Calculated properties

According to PBEsol, In3Sb2 (P-3m1) has a unit-cell volume (5 atoms) of 147.9 Å³.
At the r2SCAN+U level, Ti3Fe3Mn2O12 (P1) shows a unit cell volume (20 atoms) of 212.6 Å³ and a volume per atom of 10.63 Å³.
At the optB86b-vdW level, Ag2BaGe2 (I4/mmm) shows a volume of the unit cell of 229.0 Å³ and a number of formula units Z of 2.
At the PBE+U level, Mg2GdPt9 (P4/mbm) shows a unit cell volume of 427.9 Å³ and a number of atoms in the cell of 24.